Compound	Space group	Theory	Anisotropic Migdal–Eliashberg critical temperature Tc (r²SCAN, SOC-corrected where applicable) [K]
Ti2Nb2C3Cl2	R3m	anisotropic Eliashberg theory in r²SCAN	2.0